Computed values

* CsLa2BiO6 [F-43m, no. 216]: r2SCAN meta-GGA magnetic moment 0.00 μB/formula unit
* LiCrF4 [I41md, no. 109]: DFT (PBE) magnetic moment 3.0 μB/formula unit
* AgRuS3 [R-3c]: r²SCAN+rVV10 magnetic moment 0.00 μB/formula unit
* MnNb3O6 [P6322]: r2SCAN meta-GGA magnetic moment 4.73 μB/formula unit
* La3CeO4Cl4 [Pmm2, no. 25]: r²SCAN+U magnetic moment 1.00 μB/formula unit
* Y6Pd2Zn [Immm, no. 71]: r2SCAN meta-GGA magnetic moment 0.00 μB/formula unit
* Pd48BeP15 [Cm, no. 8]: r2SCAN meta-GGA magnetic moment 0.00 μB/formula unit
* Tc2Fe7 [P-3m1, no. 164]: r2SCAN meta-GGA (remark: the magnetic order is undecided) magnetic moment 17.07 μB/formula unit
* In2PbMnCl6 [R-3, no. 148]: r²SCANh (remark: another spin order may be lower) magnetic moment 5.0 μB/formula unit
* InBi2 [P6/mmm, no. 191]: r²SCAN+rVV10 magnetic moment 0.00 μB/formula unit
* MnTaN2 [Cmcm, no. 63]: r²SCAN+rVV10 magnetic moment 0.00 μB/formula unit
* Fe5NiAl6 [Cmmm, no. 65]: PBEsol+SOC magnetic moment 2.41 μB/formula unit